{"formula": "TaGaTe", "sg": "P4/nmm", "xc": "r2SCAN meta-GGA", "net magnetic moment per formula unit [μB]": 0.00}
{"formula": "Fe6Co4NiPt", "sg": "C2/m", "xc": "rVV10", "remark": "another spin order may be lower", "net moment per formula unit [μB]": 23.67}
{"formula": "Zn4Cd12Se15S", "sg": "R3m", "xc": "r2SCAN+rVV10", "net magnetic moment [μB per formula unit]": 0.00}
{"formula": "V2Co9Ga", "sg": "P4/mmm", "xc": "r2SCAN meta-GGA", "total magnetic moment [μB per formula unit]": 8.08}
{"formula": "PbPd2Sm", "sg": "Pmma", "xc": "r2SCAN meta-GGA", "remark": "4f moments left out", "magnetic moment [μB/formula unit]": 0.00}
{"formula": "YbKSiS4", "sg": "P2_1", "xc": "DFT (PBEsol)", "net moment per formula unit [μB]": 0.93}
{"formula": "ReHfSi", "sg": "P-62m", "xc": "rev-vdW-DF2", "total spin moment per formula unit [μB]": 0.00}
{"formula": "Cu4Ti3", "sg": "I4/mmm", "xc": "HISS", "remark": "other calculations of this phase find no net moment", "total magnetic moment per formula unit [μB]": 0.64}